First-principles data

CrPt<sub>5</sub> (Cmmm) was studied in MACE-MPA-0 (machine-learned potential), where its shear modulus (Hill average) equals 86.87 GPa, its Young's modulus (Hill average) equals 232.9 GPa, its Poisson's ratio (Hill average) equals 0.341, its longitudinal speed of sound in a polycrystal equals 4.380 km/s, its transverse speed of sound in a polycrystal equals 2.154 km/s and its elastic Debye temperature equals 290.8 K. Within PET-OMat-S (machine-learned potential), LaYS<sub>2</sub> (R3m) is found to have a shear modulus (Hill average) of 44.71 GPa, a Young's modulus (Hill average) of 113.0 GPa, an elastic constant C11 of 126.5 GPa, an elastic constant C12 of 48.17 GPa, an elastic constant C13 of 58.14 GPa and an elastic constant C33 of 139.5 GPa. Within PET-OMat-S (machine-learned potential), ScInSe2 (R3m) is found to have a shear modulus (Hill average) of 21.19 GPa, a Young's modulus (Hill average) of 54.18 GPa, an elastic constant C11 of 68.05 GPa, an elastic constant C12 of 23.89 GPa, an elastic constant C13 of 25.23 GPa and an elastic constant C33 of 84.48 GPa. Within vdW-DF2, MgBeZn<sub>2</sub>Te<sub>4</sub> (Pm) is found to have a shear modulus (Hill average) of 19.67 GPa, a Young's modulus (Hill average) of 50.13 GPa, a highest zone-centre vibration of the computed cell of 384.8 cm⁻¹, a Poisson's ratio (Hill average) of 0.274, a longitudinal speed of sound in a polycrystal of 3.738 km/s and a transverse speed of sound in a polycrystal of 2.085 km/s. Within r2SCAN meta-GGA, Hg<sub>6</sub>SSe<sub>2</sub>Te<sub>3</sub> (Pmm2) is found to have a shear modulus (Hill average) of 11.08 GPa, a Young's modulus (Hill average) of 30.75 GPa, a Poisson's ratio (Hill average) of 0.387, a longitudinal speed of sound in a polycrystal of 2.791 km/s, a transverse speed of sound in a polycrystal of 1.198 km/s and an elastic Debye temperature of 127.2 K. Ba<sub>2</sub>HFCl<sub>2</sub> (P-4m2) was studied in SevenNet-l3i5+D3(BJ) (machine-learned potential), where its shear modulus (Hill average) equals 16.54 GPa, its Young's modulus (Hill average) equals 43.51 GPa, its elastic constant C11 equals 67.06 GPa, its elastic constant C12 equals 23.65 GPa, its elastic constant C13 equals 30.16 GPa and its elastic constant C33 equals 51.61 GPa. Within DFT (PBEsol), Ba<sub>2</sub>ZrTiSe<sub>6</sub> (Fm-3m) is found to have a shear modulus (Hill average) of 29.69 GPa, a Young's modulus (Hill average) of 77.52 GPa, an elastic constant C11 of 116.9 GPa, an elastic constant C12 of 41.18 GPa, an elastic constant C44 of 25.22 GPa and a Poisson's ratio (Hill average) of 0.305. Within r2SCAN meta-GGA, CsAgO (I4/mmm) is found to have a shear modulus (Hill average) of 9.23 GPa, a Young's modulus (Hill average) of 24.64 GPa, an elastic constant C11 of 40.83 GPa, an elastic constant C12 of 17.50 GPa and an elastic constant C13 of 15.00 GPa.